Computed values

Q: What does r²SCAN+U give for MgMnV2O6 in Cm, no. 8?
A: The n-type DOS effective mass is 18 mₑ, the effective conduction band density of states (300 K) is 1.9e+21 cm^-3, the energy of the next same-spin conduction band above the lowest conduction band is 0.05 eV, the hole eff. mass is 18 mₑ, the density of states effective mass of holes is 12 mₑ and the effective density of states in the valence band at 300 K is 1e+21 cm^-3.

Q: What does r²SCAN with HSE06 band edges give for O_i in CsTa3O6(SeO3)2 in P-3m1, no. 164 (in the growth that favours it most) (remark: further charges may be stable)?
A: The formation energy (charge +2, Fermi level at VBM) is -0.49 eV, the formation energy (charge +1, Fermi level at VBM) is 1.02 eV, the formation energy (charge 0, Fermi level at VBM) is 2.58 eV and the formation energy (charge -1, Fermi level at VBM) is 5.02 eV.

Task: estimate the r2SCAN result for Zr2Fe2RhIrAl2 in P-4m2, no. 115.
Answer: electric field gradient (EFG) V_zz at aluminum nuclei 0.088 ×10²¹ V/m², Al-site field-gradient asymmetry parameter 0.78, Al quadrupolar coupling magnitude 0.311 MHz and position of the highest-frequency peak in the aluminum NQR spectrum 0.085 MHz

Q: What does the Bethe-Salpeter equation for an X-ray absorption spectrum (on r²SCAN's bands) give for hexagonal Li2O2 in P63/mmc?
A: The BSE absorption cross-section at the first O K-edge peak is 5.69 Mb.